Computed values

Task: estimate the r²SCAN result for Li3ScTi4Co2Ni3Ge5 [C2].
Answer: net magnetic moment 0.00 μB per formula unit

Task: estimate the vdW-DF-cx result for double perovskite Ca$_{2}$NiWO$_{6}$ (remark: other calculations of this phase find no net moment).
Answer: net magnetic moment 2.0 μB per formula unit

Q: What does r²SCAN give for Bi16Ti15MoO56 [P-1] (remark: the magnetic order is undecided)?
A: The net magnetic moment is 2.00 μB per formula unit.

Q: What does r2SCAN+rVV10 give for NaCuTe [C2/m]?
A: The net magnetic moment is 0.00 μB per formula unit.